Calculations on C16H14BrNO4 (P21) with r²SCAN+rVV10 yield an electrons per atom (filled shells, C 2p) of 2.7, a band centre from the valence band top (filled shells, C 2p) of -5.08 eV, an electrons per atom (filled shells, H 1s) of 0.7, a band centre from the valence band top (filled shells, H 1s) of -5.62 eV, an electrons per atom (filled shells, O 2p) of 4.5 and a band centre from the valence band top (filled shells, O 2p) of -3.75 eV.

With r2SCAN meta-GGA, we obtain for hexagonal ordered Mg₂PdGe₀.₅Si₀.₅ (P6̄m2) an electrons per atom (filled shells, Si 3p) of 3.7 and a band centre from the Fermi level (filled shells, Si 3p) of -3.55 eV.

With r2SCAN meta-GGA, we obtain for Ag8Zn2Ga (C2/m) an electrons per atom (filled shells, Ag 4d) of 9.8, a band centre from the Fermi level (filled shells, Ag 4d) of -5.07 eV, an electrons per atom (filled shells, Zn 3d) of 10, a band centre from the Fermi level (filled shells, Zn 3d) of -7.73 eV, an electrons per atom (filled shells, Ga 4s) of 1.5 and a band centre from the Fermi level (filled shells, Ga 4s) of -6.28 eV.

Calculations on TaNbW2 (P4/mmm) with r2SCAN meta-GGA yield an electrons per atom (filled shells, Ta 5d) of 4.0, a band centre from the Fermi level (filled shells, Ta 5d) of -2.14 eV, an electrons per atom (filled shells, Nb 4d) of 4.3, a band centre from the Fermi level (filled shells, Nb 4d) of -2.07 eV, an electrons per atom (filled shells, W 5d) of 5.0 and a band centre from the Fermi level (filled shells, W 5d) of -1.99 eV.

With r2SCAN meta-GGA, we obtain for rhombohedral AlGa₄Ag₂ (R3̄m) an electrons per atom (filled shells, Al 3p) of 1.9 and a band centre from the Fermi level (filled shells, Al 3p) of -4.94 eV.

With r²SCAN+U, we obtain for monoclinic W₁₇O₄₇ (P2/m) an electrons per atom (filled shells, W 5d) of 3.1, a band centre from the Fermi level (filled shells, W 5d) of -6.41 eV, an electrons per atom (filled shells, O 2p) of 4.8 and a band centre from the Fermi level (filled shells, O 2p) of -5.34 eV.

Calculations on rhombohedral InLaBa₃O₆ (R3̄c) with r2SCAN meta-GGA yield an electrons per atom (filled shells, Ba 5p) of 5.9, a band centre from the valence band top (filled shells, Ba 5p) of -10.71 eV, an electrons per atom (filled shells, La 5d) of 1.3, a band centre from the valence band top (filled shells, La 5d) of -1.88 eV, an electrons per atom (filled shells, La 4f) of 0.3 and a band centre from the valence band top (filled shells, La 4f) of -0.95 eV.

Calculations on Ba2YV3O11 (P21/c) with r2SCAN meta-GGA yield an electrons per atom (filled shells, Ba 5p) of 5.9, a band centre from the valence band top (filled shells, Ba 5p) of -9.81 eV, an electrons per atom (filled shells, Y 4d) of 1.1, a band centre from the valence band top (filled shells, Y 4d) of -2.49 eV, an electrons per atom (filled shells, V 3d) of 3.0 and a band centre from the valence band top (filled shells, V 3d) of -2.81 eV.

With r2SCAN meta-GGA, we obtain for orthorhombic WZrSi (Pnma) an electrons per atom (filled shells, Zr 4d) of 3.2, a band centre from the Fermi level (filled shells, Zr 4d) of -2.55 eV, an electrons per atom (filled shells, W 5d) of 5.1, a band centre from the Fermi level (filled shells, W 5d) of -2.87 eV, an electrons per atom (filled shells, Si 3p) of 2.9 and a band centre from the Fermi level (filled shells, Si 3p) of -3.78 eV.

With r2SCAN meta-GGA, we obtain for orthorhombic RuCr (Cmmm) an electrons per atom (filled shells, Cr 3d) of 5.0, a band centre from the Fermi level (filled shells, Cr 3d) of -2.19 eV, an electrons per atom (filled shells, Ru 4d) of 7.3 and a band centre from the Fermi level (filled shells, Ru 4d) of -2.83 eV.

With r²SCAN+U, we obtain for monoclinic MgGe₂VO₆ (P2₁/c) an electrons per atom (filled shells, Ge 4s) of 0.5, a band centre from the valence band top (filled shells, Ge 4s) of -10.47 eV, an electrons per atom (filled shells, Ge 4p) of 1.0, a band centre from the valence band top (filled shells, Ge 4p) of -7.38 eV, an electrons per atom (filled shells, V 3d) of 3.5 and a band centre from the valence band top (filled shells, V 3d) of -0.91 eV.

With r2SCAN meta-GGA, we obtain for tetragonal AuPtTi₂ (P4/mmm) an electrons per atom (filled shells, Ti 3d) of 2.9, a band centre from the Fermi level (filled shells, Ti 3d) of -1.93 eV, an electrons per atom (filled shells, Pt 5d) of 8.9, a band centre from the Fermi level (filled shells, Pt 5d) of -4.21 eV, an electrons per atom (filled shells, Au 5d) of 9.6 and a band centre from the Fermi level (filled shells, Au 5d) of -5.36 eV.

Calculations on hexagonal ZnPtLa (P6̄2m) with r2SCAN meta-GGA yield an electrons per atom (filled shells, La 5d) of 2.4, a band centre from the Fermi level (filled shells, La 5d) of -2.71 eV, an electrons per atom (filled shells, La 4f) of 0.2, a band centre from the Fermi level (filled shells, La 4f) of -2.28 eV, an electrons per atom (filled shells, Pt 5d) of 9.0 and a band centre from the Fermi level (filled shells, Pt 5d) of -3.46 eV.

Calculations on Hf4NiAuP2 (Pm) with r2SCAN meta-GGA yield an electrons per atom (filled shells, Hf 5d) of 3.1, a band centre from the Fermi level (filled shells, Hf 5d) of -2.63 eV, an electrons per atom (filled shells, Ni 3d) of 8.7, a band centre from the Fermi level (filled shells, Ni 3d) of -2.54 eV, an electrons per atom (filled shells, Au 5d) of 9.3 and a band centre from the Fermi level (filled shells, Au 5d) of -6.11 eV.

Calculations on Zn3Ga3Sn (P63/mmc) with r2SCAN meta-GGA yield an electrons per atom (filled shells, Sn 5s) of 1.8, a band centre from the Fermi level (filled shells, Sn 5s) of -7.11 eV, an electrons per atom (filled shells, Sn 5p) of 3.1 and a band centre from the Fermi level (filled shells, Sn 5p) of -3.33 eV.

With r2SCAN meta-GGA, we obtain for half-Heusler CoHfSb (F4̄3m) an electrons per atom (filled shells, Sb 5p) of 3.6 and a band centre from the valence band top (filled shells, Sb 5p) of -3.45 eV.

With r2SCAN meta-GGA, we obtain for tetragonal Pd₄Mn₃Ge (I4/mmm) an electrons per atom (filled shells, Ge 4p) of 3.1 and a band centre from the Fermi level (filled shells, Ge 4p) of -4.18 eV.

Calculations on tetragonal GaZn₄Ag₃Sr₂ (P4̄m2) with r2SCAN meta-GGA yield an electrons per atom (filled shells, Ag 4d) of 9.9, a band centre from the Fermi level (filled shells, Ag 4d) of -5.22 eV, an electrons per atom (filled shells, Zn 3d) of 10, a band centre from the Fermi level (filled shells, Zn 3d) of -7.50 eV, an electrons per atom (filled shells, Ga 4s) of 1.7 and a band centre from the Fermi level (filled shells, Ga 4s) of -6.05 eV.

Calculations on triclinic Cs₂Al₂O₉P₂ (P1̄) with r2SCAN meta-GGA yield an electrons per atom (filled shells, O 2p) of 5.1 and a band centre from the valence band top (filled shells, O 2p) of -2.49 eV.

Calculations on BiRhTiO6 (P312) with r2SCAN meta-GGA yield an electrons per atom (filled shells, Bi 6s) of 1.4, a band centre from the Fermi level (filled shells, Bi 6s) of -9.09 eV, an electrons per atom (filled shells, Bi 6p) of 1.1, a band centre from the Fermi level (filled shells, Bi 6p) of -5.26 eV, an electrons per atom (filled shells, Rh 4d) of 7.0 and a band centre from the Fermi level (filled shells, Rh 4d) of -3.15 eV.

Calculations on La2Zn4GeSi3 (P-4m2) with r2SCAN meta-GGA yield an electrons per atom (filled shells, Ge 4s) of 1.6, a band centre from the Fermi level (filled shells, Ge 4s) of -8.87 eV, an electrons per atom (filled shells, Ge 4p) of 3.1, a band centre from the Fermi level (filled shells, Ge 4p) of -3.72 eV, an electrons per atom (filled shells, Si 3p) of 3.5 and a band centre from the Fermi level (filled shells, Si 3p) of -3.46 eV.

With r²SCAN+rVV10, we obtain for Ba2NiAuAs2 (P-6m2) an electrons per atom (filled shells, As 4s) of 1.8, a band centre from the Fermi level (filled shells, As 4s) of -10.65 eV, an electrons per atom (filled shells, As 4p) of 4.4 and a band centre from the Fermi level (filled shells, As 4p) of -2.52 eV.

Calculations on chenite (Pb₄CuS₂O₁₄H₆) with r²SCAN+U yield an electrons per atom (filled shells, H 1s) of 0.3, a band centre from the valence band top (filled shells, H 1s) of -5.82 eV, an electrons per atom (filled shells, S 3p) of 1.2, a band centre from the valence band top (filled shells, S 3p) of -6.24 eV, an electrons per atom (filled shells, O 2p) of 4.9 and a band centre from the valence band top (filled shells, O 2p) of -3.04 eV.

Calculations on monoclinic ZnNa₂B₆O₁₁ (C2/c) with r2SCAN meta-GGA yield an electrons per atom (filled shells, Zn 3d) of 9.9, a band centre from the valence band top (filled shells, Zn 3d) of -3.94 eV, an electrons per atom (filled shells, B 2p) of 1.1, a band centre from the valence band top (filled shells, B 2p) of -5.05 eV, an electrons per atom (filled shells, O 2p) of 5.0 and a band centre from the valence band top (filled shells, O 2p) of -3.02 eV.

Calculations on tetragonal InLa₂CaN (P4/mmm) with r²SCAN+rVV10 yield an electrons per atom (filled shells, In 5p) of 2.7, a band centre from the Fermi level (filled shells, In 5p) of -0.88 eV, an electrons per atom (filled shells, N 2p) of 4.2 and a band centre from the Fermi level (filled shells, N 2p) of -2.76 eV.

With r2SCAN meta-GGA, we obtain for tetragonal In₂Co₃Ta (P4/mmm) an electrons per atom (filled shells, Ta 5d) of 4.0, a band centre from the Fermi level (filled shells, Ta 5d) of -3.29 eV, an electrons per atom (filled shells, Co 3d) of 7.9, a band centre from the Fermi level (filled shells, Co 3d) of -2.17 eV, an electrons per atom (filled shells, In 5s) of 1.1 and a band centre from the Fermi level (filled shells, In 5s) of -6.70 eV.

Calculations on rhombohedral K₃FeS₃O₁₂ (R3̄) with r²SCAN+U yield an electrons per atom (filled shells, O 2p) of 4.9 and a band centre from the valence band top (filled shells, O 2p) of -2.74 eV.

With r2SCAN meta-GGA, we obtain for orthorhombic ZnIrLa (Pnma) an electrons per atom (filled shells, Zn 3d) of 10 and a band centre from the Fermi level (filled shells, Zn 3d) of -7.21 eV.

With r2SCAN meta-GGA, we obtain for Ti2Ni2Ag (P4/mbm) an electrons per atom (filled shells, Ti 3d) of 3.0, a band centre from the Fermi level (filled shells, Ti 3d) of -2.15 eV, an electrons per atom (filled shells, Ni 3d) of 8.8, a band centre from the Fermi level (filled shells, Ni 3d) of -2.51 eV, an electrons per atom (filled shells, Ag 4d) of 9.7 and a band centre from the Fermi level (filled shells, Ag 4d) of -5.33 eV.

Calculations on tetragonal Ce₅Si₄ (P4₁2₁2) with r2SCAN meta-GGA yield an electrons per atom (filled shells, Ce 5d) of 2.2, a band centre from the Fermi level (filled shells, Ce 5d) of -1.89 eV, an electrons per atom (filled shells, Ce 4f) of 1.1, a band centre from the Fermi level (filled shells, Ce 4f) of -0.38 eV, an electrons per atom (filled shells, Si 3p) of 2.8 and a band centre from the Fermi level (filled shells, Si 3p) of -2.10 eV.

Calculations on orthorhombic Cu₂Ba₅S₆ (Pbam) with r²SCAN+rVV10 yield an electrons per atom (filled shells, Ba 5p) of 6.0, a band centre from the valence band top (filled shells, Ba 5p) of -13.15 eV, an electrons per atom (filled shells, Cu 3d) of 9.8, a band centre from the valence band top (filled shells, Cu 3d) of -1.89 eV, an electrons per atom (filled shells, S 3p) of 5.4 and a band centre from the valence band top (filled shells, S 3p) of -2.59 eV.

Calculations on RbNaSrCl4 (P21/m) with r²SCAN+rVV10 yield an electrons per atom (filled shells, Rb 4p) of 6.0, a band centre from the valence band top (filled shells, Rb 4p) of -8.62 eV, an electrons per atom (filled shells, Cl 3p) of 5.8 and a band centre from the valence band top (filled shells, Cl 3p) of -0.96 eV.